| Crystal | Space group | Method | Result |
|---|---|---|---|
| LuUO4 | R-3m | r2SCAN | unit-cell volume (hexagonal axes) 224.3 Å³; number of formula units Z 3 |
| tetragonal CsZnTlF4 | I4mm | PET-MAD-S 1.6 (machine-learned potential) | unit-cell volume (14 atoms) 254.8 Å³ |
| hexagonal niobium dicarbide | P6/mmm | HSE06 | unit-cell volume 26.37 Å³; number of formula units Z 1 |
| LiMoO2 | C2/m | r2SCAN+U | unit-cell volume 81.52 Å³; number of formula units Z 2 |